Computed values

Task: estimate the r2SCAN result for Zn4Au3Rb3 (space group P-3m1, #164).
Answer: mass per unit volume 6.22 g/cm³, E_coh 2.06 eV/atom and density of states at the Fermi level 0.273 per eV per atom

Task: estimate the r2SCAN result for ScHf2NbCo8 (space group R3m).
Answer: smallest cobalt–cobalt separation d_min 2.41 Å, nearest-neighbour Hf–Co distance 2.80 Å, nearest-neighbour Nb–Co distance 2.82 Å and nearest-neighbour Sc–Co distance 2.84 Å

Task: estimate the r2SCAN result for ScTcAl (space group Imma).
Answer: mass per unit volume 5.53 g/cm³, E_compound − E_competing phases -12 meV/atom and density of states at the Fermi level 0.70 per eV per atom

Task: estimate the r2SCAN result for ordered Cd0.5Mg0.5S0.5Se0.5 (space group R3m, #160) (-1.5% (0001) biaxial strain).
Answer: strain perpendicular to the (0001) plane 1.245 %

Q: What does r2SCAN give for AgCuPd6 (space group P4/mmm, #123)?
A: The bulk modulus under hydrostatic loading is 167 GPa.

Task: estimate the PBEsol result for P-AlTi3C (remark: without LO-TO splitting).
Answer: ω_max(Γ) 710 cm^-1

Q: What does r²SCAN+rVV10 give for K(110)/YOF(0001) (remark: this method failed a lab check: a work of adhesion's change between two substrates)?
A: The ideal work of separation is 0.20 J/m^2, the adhesion energy Wad (capped at twice the metal's surface energy) is 0.20 J/m^2 and the Young–Dupré contact angle is 61 deg.

Q: What does r²SCAN+rVV10 with HSE06 band edges give for substitutional F on the O site (FO) in C18H32CdN6O8 (space group C2, #5) (4c site (0.07, 0.29, 0.31), in equilibrium with the host's decomposition products)?
A: The formation energy with the Fermi level at midgap is 2.48 eV.

Q: What does r²SCAN + SOC give for Li3SbO3 (space group I-43m, #217)?
A: The SOC-induced split-off energy of the valence band is 0.036 eV, the spin-orbit-induced spin splitting in the valence band is 0.00 meV, the spin-orbit split-off energy of the conduction band is 0.15 eV and the spin splitting of the conduction band is 0.00 meV.

Q: What does r2SCAN give for Rh3Sc2Si5 (space group Ibam, #72)?
A: The partial DOS of Sc 3d states at EF per eV and Sc atom is 0.59, the partial DOS of Rh 4d states at EF per eV and Rh atom is 0.31 and the partial DOS of Si 3p states at EF per eV and Si atom is 0.23.

Task: estimate the r2SCAN result for CuZrHf2 (space group P4/mmm, #123).
Answer: total DOS at the Fermi energy calculated with SOC 0.61 per eV per atom and cohesive energy with SOC 5.45 eV/atom

Task: estimate the r²SCAN+rVV10 result for Mn3Sb2S6 (space group Cmc2_1, #36) (remark: without LO-TO splitting).
Answer: ω_max(Γ) 315 cm^-1